We ran r²SCAN on Ca8Mg2Au (space group #12) and found that its minimum Ca–Au interatomic distance is 2.93 Å and its minimum Ca–Mg interatomic distance is 3.37 Å.

When Ba3PtZn3 (space group #12) is calculated with r²SCAN, the minimum Pt–Zn interatomic distance is 2.63 Å, the minimum Zn–Zn interatomic distance is 2.84 Å and the minimum Ba–Zn interatomic distance is 3.26 Å.